First-principles data

Task: estimate the DFT-r2SCAN result for the 189Os Mössbauer spectrum of Fe2ScOsO8 (space group Cmmm).
Answer: Os isomer shift relative to a ¹⁸⁹Ir source -1.51 mm/s

Q: What does DFT-r2SCAN give for the Mössbauer signal from 189Os nuclei in BaScOsO6 (space group #149)?
A: The Os isomer shift relative to a ¹⁸⁹Ir source is -1.83 mm/s.